Calculated properties

At the r2SCAN meta-GGA level, Ca4PtAg3 (P4/mmm) shows a reflectance (450 nm) of 52 %, a reflectance (550 nm) of 70 %, a reflectance (633 nm) of 72 % and a reflectance (650 nm) of 72 %.
According to r2SCAN meta-GGA, the (0001) surface plane of Pd2Se3 (R-3c) (5.5 Å thick) has a theoretical band gap of 0.00 eV.
According to r2SCAN meta-GGA, CuPS3 (P42/mnm) (at 600 K) has a median free path (heat carriers) of 37 nm, a median speed (heat carriers) of 2.2 km/s and a median lifetime (heat carriers) of 13 ps.
At the HSE06 hybrid DFT level, the (1 0 0) surface plane of V4NiGa (Cmmm) (5.9 Å thick) shows a density of states within about 0.2 eV of the Fermi level of 0.574 states/eV per atom.
At the r²SCAN+U level, Ba3FeSb2O9 (C2/m) shows a density of 6.84 g/cm³.
According to r2SCAN meta-GGA, the (1 0 0) surface plane of cubic double perovskite Sr2GaSbO6 (terminated by Sr2O2 over GaSbO4, from the bulk band edges) has a surface ionization energy of 4.32 eV.
According to r2SCAN meta-GGA, Nb4SnC2Sb (P-6m2) has an absorption of a small sphere in water (400 to 700 nm) of 15 μm²/μm³ and an absorption of a small sphere in water (700 to 1350 nm) of 4.6 μm²/μm³.
According to r2SCAN meta-GGA, GdCdTiSbO7 (Imma) has a distance to the next valence band of its spin of 0.01 eV.
According to r2SCAN meta-GGA, RuCo4Ni3 (C2/m) has a density of 9.554 g/cm³, a mean distance to the nearest neighbour of 2.480 Å, a lattice constant a of 16.53 Å, a lattice constant b of 2.500 Å, a lattice constant c of 4.329 Å and a β of the conventional cell of 94.50 °.
According to r2SCAN meta-GGA, MgCoCrS4 (Imma) has a mean Bader charge (Mg) of 1.67 e, a mean Bader charge (Co) of 0.88 e, a mean Bader charge (Cr) of 1.42 e and a mean Bader charge (S) of -0.99 e.
According to r2SCAN meta-GGA, ScCo2Al (P4/mmm) has a mean Bader charge (Sc) of 1.41 e, a mean Bader charge (Co) of -1.41 e and a mean Bader charge (Al) of 1.42 e.
At the r²SCAN+U level, Sr2Co(SeO3)3 (P-1) shows a rms displacement along one axis at 298 K (Sr) of 0.102 Å, a rms displacement along one axis at 298 K (Co) of 0.095 Å, a rms displacement along one axis at 298 K (Se) of 0.094 Å and a rms displacement along one axis at 298 K (O) of 0.121 Å.
According to r²SCAN + SOC, DyCuW2O8 (P-1) (remark: The undoped crystal's own electrons and holes change the coefficient by 10 μV/K or more up to 10¹⁸ per cm³ at 900 K, and the second set's often at heavier doping and lower temperature too. Those values hang on the gap, and on giving electrons and holes the same relaxation time. r2SCAN usually makes a gap too narrow. In the DFT code and without spin-orbit coupling, HSE06 gives these bands a gap of 2.37 eV) has a undoped Seebeck coefficient (best conducting, 600 K) of -544 μV/K, a undoped Seebeck coefficient (best conducting, 900 K) of -411 μV/K, a undoped Seebeck coefficient (second, 600 K) of -976 μV/K, a undoped Seebeck coefficient (second, 900 K) of -698 μV/K and a undoped Seebeck coefficient (third, 900 K) of -109 μV/K.
At the r2SCAN meta-GGA level, Mg12AgIn3 (P4/mmm) shows an absorption of a small sphere in water (400 to 700 nm) of 7.5 μm²/μm³ and an absorption of a small sphere in water (700 to 1350 nm) of 1.6 μm²/μm³.
According to HSE06 hybrid DFT, Sr3Bi2Te2S4 (R-3m) has a theoretical band gap of 1.56 eV.
According to r²SCAN+rVV10 shifted to the HSE06 gap, NaTcCl5 (C2/c) has a refractive index at 589 nm (at 3° from a) of 2.24, a refractive index at 589 nm (nearly perpendicular to the ab plane) of 2.28 and a refractive index at 589 nm (along b) of 2.31.
According to HSE06 + SOC, conduction electrons in Pt2NiGe (Fmmm) has a Seebeck coefficient at 600 K (doping 1e+18 per cm³) of 29 μV/K, a Seebeck coefficient at 600 K (doping 1e+19 per cm³) of 28 μV/K, a Seebeck coefficient at 600 K (doping 1e+20 per cm³) of 24 μV/K and a Seebeck coefficient at 600 K (doping 1e+21 per cm³) of -23 μV/K.
At the r2SCAN meta-GGA level, Zr2PtGa3 (Fmmm) shows a formation energy of -0.77 eV per atom.
According to r²SCAN+rVV10, HgCd2SeS2 (I-4m2) has a formation energy of -0.56 eV per atom.
According to HSE06 hybrid DFT, tin monoselenide (P63/mmc) has a density of states within about 0.2 eV of the Fermi level of 0.118 states/eV per atom.
According to r2SCAN meta-GGA, InGa (P21/m) has a states at the Fermi level per eV per atom of its element (In 5s) of 0.10, a states at the Fermi level per eV per atom of its element (In 5p) of 0.23, a states at the Fermi level per eV per atom of its element (Ga 4s) of 0.076 and a states at the Fermi level per eV per atom of its element (Ga 4p) of 0.29.
According to r2SCAN meta-GGA, LaSc3S6 (P21/m) has a gap slope with pressure of -30.5 meV/GPa, a theoretical gap slope with log volume of 2.50 eV, a theoretical least direct gap slope with log volume of 2.50 eV and a hydrostatic bulk modulus of 81.7 GPa.
According to r2SCAN meta-GGA, Sr2YO3 (Immm) has a net magnetic moment of 0.00 μB per atom.
According to HSE06 hybrid DFT, B11 TiAg (P4/nmm) (+1.2% shear strain between [100] and [001]) (remark: without LO-TO splitting) has a highest zone-center phonon frequency of 318 cm⁻¹.
According to r²SCAN+rVV10, K3YSc2Se6 (C2/m) has a theoretical band gap of 1.87 eV.
At the r2SCAN meta-GGA level, scheelite-type hafnium orthosilicate shows an electron density of states mass of 16 m_e, an effective density of conduction states at 300 K of 1.6e+21 per cm³, a distance to the next conduction band of 0.00 eV, a hole mass of 2.3 m_e, a hole density of states mass of 6.0 m_e and an effective density of valence states at 300 K of 3.7e+20 per cm³.
According to r²SCAN+rVV10, TlHg6Se4Br5 (I4/m) has a formation energy of -0.50 eV per atom.
According to r2SCAN meta-GGA, ZrIrAs (Imm2) has an interband ε2 (3 eV) of 21 and an interband ε2 (5 eV) of 11.
According to r2SCAN meta-GGA, Li6Sr3Nb2O11 (Pmma) has a gap slope with pressure of 5.4 meV/GPa, a theoretical gap slope with log volume of -0.55 eV, a theoretical least direct gap slope with log volume of -1.24 eV and a hydrostatic bulk modulus of 102 GPa.
According to r²SCAN + SOC, conduction electrons in RbAu3Se2 (P-3m1) has a highest power factor over relaxation time (with a coefficient of at least 100 microvolt per K, 300 K) of 4.4 ×10¹⁰ W/(m K² s) and a highest power factor over relaxation time (with a coefficient of at least 100 microvolt per K, 600 K) of 27 ×10¹⁰ W/(m K² s).
At the HSE06 hybrid DFT level, ZrVO4 (P21/c) shows an electronic permittivity of 5.79, a refractive index of 2.41, a birefringence of 0.074, a reflectance below the gap of 0.171 and an electronic polarisability of 9.95 Å³ per formula unit.
According to r2SCAN meta-GGA, the (2 1 1) surface plane of Y2MgNi2 (P4/mbm) (ISPIN = 1) has a surface energy of 1.21 J/m².